Simulation summary

Formula, Space group, Functional, Result
CuGaCl4, P-42c, r²SCAN, conventional cell volume (12 atoms) 298.8 Å³
CaZn2As2, P-3m1, PET-OMAD-S (machine-learned potential), conventional cell volume 101.8 Å³; number of formula units Z 1; volume per atom 20.36 Å³
Mn2InTiTe5, P4/mmm, r²SCAN+rVV10, conventional cell volume (Z = 1) 249.0 Å³
Y5GaSi6O21, C2, PBE0, conventional cell volume 821.0 Å³; number of formula units Z 2
ScAuNiGa, P63mc, PET-OMat-S (machine-learned potential), conventional cell volume 133.2 Å³; number of formula units Z 2
BaTi2PdAs4, P-1, r²SCAN, conventional cell volume (Z = 8) 1364 Å³
MgTlBiH, P4/nmm, GGA-PBEsol, conventional cell volume 166.6 Å³; number of atoms in the cell 8
ZnYAl4, Immm, GGA-PBEsol, conventional cell volume 221.3 Å³; number of formula units Z 2
LaCuF6, R-3m, r²SCAN, conventional cell volume (hexagonal axes) 286.6 Å³; number of formula units Z 3; volume per atom 11.94 Å³
Ni4AgZn5, P4/mmm, r²SCAN, conventional cell volume (10 atoms) 123.6 Å³; volume per atom 12.36 Å³
HfWIn4, F-43m, HSE03, conventional cell volume 502.4 Å³; number of formula units Z 4; volume per atom 20.93 Å³
cubic barium titanium oxide, Pm-3m, rigid-ion Morse (force field), conventional cell volume 64.12 Å³; number of formula units Z 1; volume per atom 12.82 Å³